We ran HSE06 on triclinic MnTaO₄ [P-1] (temperature: 300) and found that its share of the heat-carrying phonons' scattering that is by four-phonon collisions at 300 K by the Boltzmann equation in HSE06 is 5.9 % and its free path beyond which half of the heat is carried at 300 K by the Boltzmann equation in HSE06 is 48.7 nm. We ran HSE06 on trigonal CoAs₂O₆ [P-31m] (temperature: 300) and found that its share of the heat-carrying phonons' scattering that is by four-phonon collisions at 300 K by the Boltzmann equation in HSE06 is 6.0 % and its free path beyond which half of the heat is carried at 300 K by the Boltzmann equation in HSE06 is 40.3 nm. When triclinic Ca₂CuTeO₆ [P-1] (temperature: 300) is calculated with HSE06, the share of the heat-carrying phonons' scattering that is by four-phonon collisions at 300 K by the Boltzmann equation in HSE06 is 18.6 % and the free path beyond which half of the heat is carried at 300 K by the Boltzmann equation in HSE06 is 22.9 nm.